DFT results

Calculations on NaAl(SO$_{4}$)$_{2}$ (sodium aluminum sulfate) (C2/m) with r2SCAN shifted to the HSE06 gap yield a long-wavelength limit of the optical refractive index n$_{∞}$ of 1.57, an optical permittivity ε$_{opt}$ of 2.47, a 589 nm refractive index of 1.58, a zero-frequency electronic birefringence Δn(0) of 0.022, a birefringence value (Δn) at λ = 589 nm of 0.023 and an Abbe number of 91. Calculations on NaSr2ReN4 (P21/m) with r2SCAN shifted to the HSE06 gap yield a long-wavelength limit of the optical refractive index n$_{∞}$ of 2.26, an optical permittivity ε$_{opt}$ of 5.10, a 589 nm refractive index of 2.37, a zero-frequency electronic birefringence Δn(0) of 0.094, a birefringence value (Δn) at λ = 589 nm of 0.113 and an Abbe number of 16. Calculations on C$_{13}$H$_{14}$N$_{2}$ (P$\bar{1}$) with r2SCAN+rVV10 shifted to the HSE06 gap yield a long-wavelength limit of the optical refractive index n$_{∞}$ of 1.79, an optical permittivity ε$_{opt}$ of 3.20, a 589 nm refractive index of 1.85, a zero-frequency electronic birefringence Δn(0) of 0.356, a birefringence value (Δn) at λ = 589 nm of 0.422 and an Abbe number of 17. Calculations on monoclinic silver carbonate with r2SCAN shifted to the HSE06 gap yield a long-wavelength limit of the optical refractive index n$_{∞}$ of 2.01, an optical permittivity ε$_{opt}$ of 4.03, a 589 nm refractive index of 2.07, a zero-frequency electronic birefringence Δn(0) of 0.169, a birefringence value (Δn) at λ = 589 nm of 0.193 and a direct absorption onset at α = 1 μm⁻¹ of 3.39 eV. With r2SCAN+rVV10 shifted to the HSE06 gap, we obtain for ordered Rb$_{0.5}$K$_{0.25}$Li$_{0.25}$Br (Imma) a long-wavelength limit of the optical refractive index n$_{∞}$ of 1.65, an optical permittivity ε$_{opt}$ of 2.72, a 589 nm refractive index of 1.68, a zero-frequency electronic birefringence Δn(0) of 0.002, a birefringence value (Δn) at λ = 589 nm of 0.002 and an Abbe number of 37. Calculations on TlNiRhCl$_{6}$ (thallium nickel rhodium chloride) (P312) with r2SCAN+U+rVV10 shifted to the HSE06 gap yield a long-wavelength limit of the optical refractive index n$_{∞}$ of 2.02, an optical permittivity ε$_{opt}$ of 4.09, a 589 nm refractive index of 2.11, a zero-frequency electronic birefringence Δn(0) of 0.010, a birefringence value (Δn) at λ = 589 nm of 0.015 and an Abbe number of 14. With r2SCAN+rVV10 shifted to the HSE06 gap, we obtain for C$_{24}$H$_{22}$O$_{4}$ (P$\bar{1}$) a long-wavelength limit of the optical refractive index n$_{∞}$ of 1.81, an optical permittivity ε$_{opt}$ of 3.29, a 589 nm refractive index of 1.87, a zero-frequency electronic birefringence Δn(0) of 0.409, a birefringence value (Δn) at λ = 589 nm of 0.487 and an Abbe number of 18. With r2SCAN shifted to the HSE06 gap, we obtain for Cs3AcNp2O9 (P-3m1) a long-wavelength limit of the optical refractive index n$_{∞}$ of 2.11, an optical permittivity ε$_{opt}$ of 4.44, a 589 nm refractive index of 2.18, a zero-frequency electronic birefringence Δn(0) of 0.001, a birefringence value (Δn) at λ = 589 nm of 0.002 and an Abbe number of 19. With r2SCAN+rVV10 shifted to the HSE06 gap, we obtain for ordered K$_{1.5}$Na$_{0.5}$Te (Ibam) a long-wavelength limit of the optical refractive index n$_{∞}$ of 2.01, an optical permittivity ε$_{opt}$ of 4.02, a 589 nm refractive index of 2.15, a zero-frequency electronic birefringence Δn(0) of 0.023, a birefringence value (Δn) at λ = 589 nm of 0.024 and an Abbe number of 8.4. Calculations on MnInGaF6 (P312) with r2SCAN+U shifted to the HSE06 gap yield a long-wavelength limit of the optical refractive index n$_{∞}$ of 1.59, an optical permittivity ε$_{opt}$ of 2.54, a 589 nm refractive index of 1.63, a zero-frequency electronic birefringence Δn(0) of 0.010, a birefringence value (Δn) at λ = 589 nm of 0.012 and an Abbe number of 25. With r2SCAN+rVV10 shifted to the HSE06 gap, we obtain for C12H12BF2N3O (P-1) a long-wavelength limit of the optical refractive index n$_{∞}$ of 1.81, an optical permittivity ε$_{opt}$ of 3.29, a 589 nm refractive index of 1.91, a zero-frequency electronic birefringence Δn(0) of 0.544, a birefringence value (Δn) at λ = 589 nm of 0.700 and an Abbe number of 10. Calculations on GdHoCu$_{2}$O$_{2}$S$_{2}$ (P4mm) with r2SCAN shifted to the HSE06 gap yield a long-wavelength limit of the optical refractive index n$_{∞}$ of 2.51, an optical permittivity ε$_{opt}$ of 6.28, a 589 nm refractive index of 2.65, a zero-frequency electronic birefringence Δn(0) of 0.099, a birefringence value (Δn) at λ = 589 nm of 0.133 and a direct absorption onset at α = 1 μm⁻¹ of 2.75 eV. With r2SCAN shifted to the HSE06 gap, we obtain for K$_{2}$FeIO$_{6}$ (Fm$\bar{3}$m) a long-wavelength limit of the optical refractive index n$_{∞}$ of 2.23, an optical permittivity ε$_{opt}$ of 4.97, a 589 nm refractive index of 2.45, a direct absorption onset at α = 1 μm⁻¹ of 2.52 eV, a theoretical absorption threshold measured from the band-gap energy of 0.20 eV and a direct absorption onset at α = 10 μm⁻¹ of 2.94 eV. Calculations on Rh(SH)S (R3m) with r2SCAN+rVV10 shifted to the HSE06 gap yield a long-wavelength limit of the optical refractive index n$_{∞}$ of 2.90, an optical permittivity ε$_{opt}$ of 8.41, a 589 nm refractive index of 3.29, a zero-frequency electronic birefringence Δn(0) of 0.189, a birefringence value (Δn) at λ = 589 nm of 0.195 and a direct absorption onset at α = 1 μm⁻¹ of 2.43 eV. Calculations on CaSbF$_{5}$ (Cc) with r2SCAN shifted to the HSE06 gap yield a long-wavelength limit of the optical refractive index n$_{∞}$ of 1.55, an optical permittivity ε$_{opt}$ of 2.42, a 589 nm refractive index of 1.57, a zero-frequency electronic birefringence Δn(0) of 0.058, a birefringence value (Δn) at λ = 589 nm of 0.063 and an Abbe number of 43. Calculations on SrCeO$_{2}$I (Cmcm) with r2SCAN+U shifted to the HSE06 gap yield a long-wavelength limit of the optical refractive index n$_{∞}$ of 1.94, an optical permittivity ε$_{opt}$ of 3.76, a 589 nm refractive index of 1.99, a zero-frequency electronic birefringence Δn(0) of 0.085, a birefringence value (Δn) at λ = 589 nm of 0.094 and a direct absorption onset at α = 1 μm⁻¹ of 3.01 eV. Calculations on RbNaAuH$_{3}$ (rubidium sodium gold hydride) (P6$_{3}$/mmc) with r2SCAN shifted to the HSE06 gap yield a long-wavelength limit of the optical refractive index n$_{∞}$ of 1.95, an optical permittivity ε$_{opt}$ of 3.79, a 589 nm refractive index of 2.05, a zero-frequency electronic birefringence Δn(0) of 0.170, a birefringence value (Δn) at λ = 589 nm of 0.226 and an Abbe number of 11. With r2SCAN shifted to the HSE06 gap, we obtain for the Y-Ta-Pt-Sn compound YTaPt$_{2}$Sn$_{2}$ (Pmn2$_{1}$) a long-wavelength limit of the optical refractive index n$_{∞}$ of 4.01, an optical permittivity ε$_{opt}$ of 16.1, a 589 nm refractive index of 5.68, a zero-frequency electronic birefringence Δn(0) of 0.011, a birefringence value (Δn) at λ = 589 nm of 0.390 and a direct absorption onset at α = 1 μm⁻¹ of 1.65 eV. With r2SCAN+rVV10 shifted to the HSE06 gap, we obtain for ThSnTe3 (P21/m) a long-wavelength limit of the optical refractive index n$_{∞}$ of 3.81, an optical permittivity ε$_{opt}$ of 14.5, a 589 nm refractive index of 4.92, a zero-frequency electronic birefringence Δn(0) of 0.323, a birefringence value (Δn) at λ = 589 nm of 0.334 and a direct absorption onset at α = 1 μm⁻¹ of 1.26 eV. With r2SCAN+U+rVV10 shifted to the HSE06 gap, we obtain for Cs3V2Cl9 (P63/mmc) a long-wavelength limit of the optical refractive index n$_{∞}$ of 1.78, an optical permittivity ε$_{opt}$ of 3.16, a 589 nm refractive index of 1.82, a zero-frequency electronic birefringence Δn(0) of 0.003, a birefringence value (Δn) at λ = 589 nm of 0.003 and an Abbe number of 23. Calculations on RaAl(BO$_{3}$)F$_{2}$ (P6$_{3}$/m) with r2SCAN shifted to the HSE06 gap yield a long-wavelength limit of the optical refractive index n$_{∞}$ of 1.62, an optical permittivity ε$_{opt}$ of 2.63, a 589 nm refractive index of 1.63, a zero-frequency electronic birefringence Δn(0) of 0.033, a birefringence value (Δn) at λ = 589 nm of 0.034 and an Abbe number of 86. Calculations on NaAg$_{2}$YBr$_{6}$ (sodium silver yttrium bromide) (R3) with r2SCAN+rVV10 shifted to the HSE06 gap yield a long-wavelength limit of the optical refractive index n$_{∞}$ of 1.94, an optical permittivity ε$_{opt}$ of 3.76, a 589 nm refractive index of 1.99, a zero-frequency electronic birefringence Δn(0) of 0.003, a birefringence value (Δn) at λ = 589 nm of 0.004 and an Abbe number of 24. With r2SCAN+rVV10 shifted to the HSE06 gap, we obtain for ordered Ba$_{0.5}$Ca$_{0.5}$S (P4/nmm) a long-wavelength limit of the optical refractive index n$_{∞}$ of 2.13, an optical permittivity ε$_{opt}$ of 4.52, a 589 nm refractive index of 2.22, a zero-frequency electronic birefringence Δn(0) of 0.009, a birefringence value (Δn) at λ = 589 nm of 0.013 and an Abbe number of 16. Calculations on Na$_{2}$NiSi$_{4}$O$_{10}$ (P$\bar{1}$) with r2SCAN+U shifted to the HSE06 gap yield a long-wavelength limit of the optical refractive index n$_{∞}$ of 1.57, an optical permittivity ε$_{opt}$ of 2.45, a 589 nm refractive index of 1.58, a zero-frequency electronic birefringence Δn(0) of 0.016, a birefringence value (Δn) at λ = 589 nm of 0.017 and an Abbe number of 64.